Task: estimate the r2SCAN+SOC result for NiAs-type SnCu (P63/mmc, hexagonal).
Answer: electronic DOS in a window of about ±0.4 eV centered on the Fermi energy 0.302 states/eV per atom